DFT results

With DFT (PBE), we obtain for Ca1 H5 Y3 (P4/nmm) a volume of the unit cell (18 atoms) of 295.7 Å³.